Calculated properties

Crystal, Space group, Theory, Modulus of elasticity in shear [GPa], Tensile modulus [GPa], Transverse contraction ratio, Volumetric mass density [g cm⁻³], Bulk modulus B [GPa], A_U
Al8 Cu1, I4/mmm, r2SCAN, 50.2, 129, 0.28, 3.36, 99.6, 0.17